First-principles data

Within r²SCAN+rVV10, TaMoSe4 [P-6m2, #187] is found to have a shear modulus μ of 30.1 GPa, a Young's modulus of 74.9 GPa, a Poisson's ratio (μ) of 0.25, a crystallographic density Dx of 7.63 g/cc, a hydrostatic bulk modulus of 38.5 GPa and a universal anisotropy of 4.8.